## Ca$_{2}$LaPt$_{3}$ (space group Cmmm)
r2SCAN results
elastic tensor component C$_{11}$: 120 GPa
elastic tensor component C$_{12}$: 64.4 GPa
elastic tensor component C$_{13}$: 56.4 GPa
elastic tensor component C$_{22}$: 121 GPa
elastic tensor component C$_{23}$: 57.9 GPa
elastic tensor component C$_{33}$: 120 GPa

## Mg$_{2}$NiCuGe$_{2}$ (space group Ibam)
r2SCAN results
elastic tensor component C$_{44}$: 37.1 GPa
elastic tensor component C$_{55}$: 53.8 GPa
elastic tensor component C$_{66}$: 37.0 GPa

## Ca$_{3}$La$_{2}$Rh$_{2}$ (space group C2/m)
r2SCAN results
elastic tensor component C$_{46}$: -2.9 GPa

## BaInSn$_{3}$ (space group Cmcm)
r2SCAN results
elastic tensor component C$_{11}$: 57.9 GPa
elastic tensor component C$_{12}$: 21.9 GPa
elastic tensor component C$_{13}$: 50.2 GPa
elastic tensor component C$_{22}$: 75.2 GPa
elastic tensor component C$_{23}$: 23.3 GPa
elastic tensor component C$_{33}$: 55.3 GPa

## LiNb$_{4}$O$_{6}$ (space group Pmmm)
r2SCAN results
elastic tensor component C$_{11}$: 471 GPa
elastic tensor component C$_{12}$: 72.7 GPa
elastic tensor component C$_{13}$: 83.3 GPa
elastic tensor component C$_{22}$: 467 GPa
elastic tensor component C$_{23}$: 101 GPa
elastic tensor component C$_{33}$: 326 GPa

## LaTiNbO$_{6}$ (space group P-31c)
r2SCAN results
elastic tensor component C$_{11}$: 280 GPa
elastic tensor component C$_{12}$: 141 GPa
elastic tensor component C$_{13}$: 96.0 GPa
elastic tensor component C$_{33}$: 170 GPa
elastic tensor component C$_{44}$: 53.0 GPa
elastic tensor component C$_{15}$: 26.6 GPa

## La3BO3N2 (space group Pnma)
r2SCAN results
elastic tensor component C$_{11}$: 198 GPa
elastic tensor component C$_{12}$: 93.3 GPa
elastic tensor component C$_{13}$: 108 GPa
elastic tensor component C$_{22}$: 222 GPa
elastic tensor component C$_{23}$: 80.9 GPa
elastic tensor component C$_{33}$: 213 GPa

## W$_{2}$Mo$_{9}$ (space group C2/m)
r2SCAN results
elastic tensor component C$_{46}$: -0.3 GPa

## Sr$_{8}$CaP$_{6}$ (space group R-3)
r2SCAN+rVV10 results
elastic tensor component C$_{15}$: -11.3 GPa

## Sr3CuNb2O9 (space group C2/m)
r2SCAN results
elastic tensor component C$_{46}$: -1.8 GPa

## InGe2Te3 (space group Immm)
r2SCAN+rVV10 results
elastic tensor component C$_{11}$: 83.9 GPa
elastic tensor component C$_{12}$: 15.7 GPa
elastic tensor component C$_{13}$: 39.3 GPa
elastic tensor component C$_{22}$: 138 GPa
elastic tensor component C$_{23}$: 21.4 GPa
elastic tensor component C$_{33}$: 75.1 GPa

## Mn$_{5}$Cr$_{3}$O$_{16}$ (space group Cm)
r2SCAN+U results
elastic tensor component C$_{44}$: 76.0 GPa
elastic tensor component C$_{55}$: 77.0 GPa
elastic tensor component C$_{66}$: 103 GPa
elastic tensor component C$_{15}$: -1.4 GPa
elastic tensor component C$_{25}$: 0.4 GPa
elastic tensor component C$_{35}$: 2.5 GPa

## Y$_{2}$GaAs (space group Cmcm)
r2SCAN results
elastic tensor component C$_{11}$: 131 GPa
elastic tensor component C$_{12}$: 45.5 GPa
elastic tensor component C$_{13}$: 51.1 GPa
elastic tensor component C$_{22}$: 137 GPa
elastic tensor component C$_{23}$: 33.6 GPa
elastic tensor component C$_{33}$: 144 GPa

## NiVSe$_{4}$ (space group Cm)
r2SCAN+rVV10 results
elastic tensor component C$_{46}$: -9.0 GPa

## Ni$_{2}$(O$_{3}$)(SO$_{4}$) (space group Pmn2$_{1}$)
r2SCAN+U and HSE06 results
elastic tensor component C$_{44}$: 49.4 GPa
elastic tensor component C$_{55}$: 16.5 GPa
elastic tensor component C$_{66}$: 53.9 GPa

## La$_{5}$Mg (space group P-62m)
r2SCAN results
elastic tensor component C$_{11}$: 40.6 GPa
elastic tensor component C$_{12}$: 15.9 GPa
elastic tensor component C$_{13}$: 16.7 GPa
elastic tensor component C$_{33}$: 53.5 GPa
elastic tensor component C$_{44}$: 11.3 GPa